Calculated properties

Compound	Space group	System	Functional	Median phonon group velocity (heat-carrying modes, minimum-κ direction) [km/s]	Median lifetime of phonons carrying heat along the worst-conducting direction [ps]
Rb2S2	Immm	at 300 K	r2SCAN+rVV10	1.2	15